DFT results

PBE+D3 gives BaSnO2S (space group P4/mmm) a conventional cell volume (5 atoms) of 92.93 Å³.